Calculated properties

crystal & symmetry & functional & remark & result \\
\hline
monoclinic CuPSe$_4$ & No. 15 & HSE06 + spin-orbit coupling & - & intrinsic charge-carrier density (n$_i$, 600 K) 2.7e+15 per cm³; intrinsic charge-carrier density (n$_i$, 900 K) 3e+17 per cm³ \\
trigonal Sn$_2$Sb$_2$Te$_5$ & No. 164 & r2SCAN + spin-orbit coupling & The undoped crystal's own electrons and holes change the coefficient by 10 μV/K or more up to 10¹⁸ per cm³ at 300 K, up to 10¹⁹ at 600 K and up to 10²⁰ at 900 K, and the second set's often at heavier doping and lower temperature too. Those values hang on the gap, and on giving electrons and holes the same relaxation time. r2SCAN usually makes a gap too narrow. HSE06 gives these bands a gap of 0.15 eV & intrinsic charge-carrier density (n$_i$, 300 K) 5.8e+17 per cm³; intrinsic charge-carrier density (n$_i$, 600 K) 8.4e+18 per cm³; intrinsic charge-carrier density (n$_i$, 900 K) 3.1e+19 per cm³ \\
half-Heusler PdScSb & - & HSE06 + spin-orbit coupling & - & intrinsic charge-carrier density (n$_i$, 300 K) 1.4e+16 per cm³; intrinsic charge-carrier density (n$_i$, 600 K) 1.9e+18 per cm³; intrinsic charge-carrier density (n$_i$, 900 K) 1.2e+19 per cm³ \\
Hg2Cd3SeS4 & I-4m2 & r2SCAN + spin-orbit coupling & The undoped crystal's own electrons and holes change the coefficient by 10 μV/K or more up to 10¹⁸ per cm³ at 600 K and up to 10¹⁹ at 900 K, and the second set's often at heavier doping and lower temperature too. Those values, of which some even have their sign reversed, hang on the gap, and on giving electrons and holes the same relaxation time. r2SCAN usually makes a gap too narrow & intrinsic charge-carrier density (n$_i$, 300 K) 3.5e+14 per cm³; intrinsic charge-carrier density (n$_i$, 600 K) 1.5e+17 per cm³; intrinsic charge-carrier density (n$_i$, 900 K) 1.4e+18 per cm³ \\